IrOsRe2 in P-6m2 / r2SCAN meta-GGA / conventional cell volume: 57.32 Å³ / number of atoms in the cell: 4
HfIn2MgO6 in R3 / r2SCAN meta-GGA / unit cell volume (hexagonal axes): 362.4 Å³ / number of formula units Z: 3
La2RhGa2 in C2/m / r2SCAN meta-GGA / cell volume V: 469.2 Å³ / number of formula units Z: 4
1T-TaTe2 in P-3m1 / rev-vdW-DF2 / unit-cell volume (Z = 1): 80.43 Å³ / volume per atom: 26.81 Å³
AlFe3Si2 in P6/mmm / r2SCAN meta-GGA / conventional cell volume (6 atoms): 80.76 Å³
BaPtZnIn in Cm / HSE06 hybrid DFT / volume of the conventional unit cell (8 atoms): 216.0 Å³
Hf2TeSH2Br2 in Pm / PET-OMat-S+D3(BJ) (machine-learned potential) / cell volume (Z = 1): 151.8 Å³
stibioclaudetite (SbAsO3) in P21/c / r2SCAN+rVV10 / conventional cell volume (20 atoms): 317.4 Å³
Mo3TaSe7Te in P3m1 / BEEF-vdW / volume of the unit cell: 277.5 Å³ / number of formula units Z: 1
Al2ScInO6 in Imm2 / GGA-PBEsol / conventional cell volume: 194.9 Å³ / number of formula units Z: 2 / volume per atom: 9.744 Å³
WSi5C6 in P3m1 / DFT-LDA / cell volume (12 atoms): 127.3 Å³
NiKF3 in I4/mcm / MACE-MPA-0 (machine-learned potential) (remark: not the ground state) / cell volume V (20 atoms): 269.6 Å³
TiZrHfN3 in P63mc / GGA-PBEsol / unit-cell volume (12 atoms): 130.4 Å³
NaMgAlF6 in P21 / r2SCAN meta-GGA / cell volume V (18 atoms): 207.2 Å³
Ag3NbTeS3 in R3m / GGA-PBEsol / unit cell volume (hexagonal axes): 646.1 Å³ / number of atoms in the cell: 24 / volume per atom: 26.92 Å³
ZnAu2GeTe4 in I-4 / PET-OMat-S (machine-learned potential) / volume of the unit cell: 495.5 Å³ / number of formula units Z: 2
HfZr2TiN4 in C2/m / GGA-PBEsol / unit cell volume: 177.9 Å³ / number of atoms in the cell: 16
PtS in P42/mmc / PET-OMat (a learned potential that was trained on PBE), at its own relaxed structure and not DFT's / unit cell volume (4 atoms): 76.08 Å³
β-AgK2F4 / r2SCAN meta-GGA / conventional cell volume: 248.9 Å³ / number of atoms in the cell: 14
Li2AuTaSe2S2 in Fmm2 / GGA-PBEsol / volume of the conventional unit cell: 727.8 Å³ / number of formula units Z: 4
YSi2TaO8 in I-4m2 / DFT-LDA / unit cell volume: 258.8 Å³ / number of atoms in the cell: 24
Zr3RhCu2Al3 in P-62m / MS2 / cell volume V (9 atoms): 150.0 Å³
Sn5CuO6 in P4mm / rev-vdW-DF2 / unit-cell volume: 205.8 Å³ / number of atoms in the cell: 12 / volume per atom: 17.15 Å³
GaCo2PtSc4 in R-3m / HSE12s (remark: doubtful) / unit-cell volume (hexagonal axes): 426.7 Å³ / number of formula units Z: 3 / volume per atom: 17.78 Å³
CaY2SnC in P4/mmm / r2SCAN meta-GGA / volume of the unit cell (Z = 1): 118.8 Å³
LuPtAs in P63/mmc / r2SCAN meta-GGA / conventional cell volume: 231.2 Å³ / number of atoms in the cell: 12 / volume per atom: 19.27 Å³
Ba2TiRuO6 in P4/mmm / GGA-PBE / volume of the unit cell (10 atoms): 130.8 Å³
Sn2FeZr in Pmma / r2SCAN meta-GGA / unit cell volume (Z = 20): 1622 Å³ / volume per atom: 20.27 Å³
Li2CSe3 in C2/m / GGA-PBE / volume of the unit cell: 564.9 Å³ / number of formula units Z: 4
orthorhombic perovskite RuSrO3 / r2SCAN meta-GGA / unit-cell volume (Z = 4): 242.6 Å³ / volume per atom: 12.13 Å³
NaZrO(BO3) in Pnma / r2SCAN meta-GGA / unit cell volume (28 atoms): 348.9 Å³ / volume per atom: 12.46 Å³
Ni5Co5TaCa in Cmm2 / DFT-LDA / unit cell volume: 287.1 Å³ / number of formula units Z: 2